DFT results

According to HSE06, RbSrMgIn in F-43m (remark: doubtful: it includes the strain energy of another functional's geometry) has a formation energy per atom of 0.1 eV/atom.
At the r2SCAN level, La3Rh2Zn2Si4 in Immm shows a formation energy per atom of -0.8 eV/atom.